Calculated properties

| Formula | Space group | Method | Unit cell volume (20 atoms) [Å³] |
|---|---|---|---|
| La2Fe2CoPtB4 | C222 | DFT-r2SCAN | 282.0 |